First-principles data

crystal & space group & method & result \\
\hline
BaCuTeF & P4/nmm & rev-vdW-DF2 & unit cell volume 181.8 Å³; number of formula units Z 2 \\
niobium diarsenide & C2/m & PET-OMAD-S (machine-learned potential) & unit cell volume (12 atoms) 213.2 Å³ \\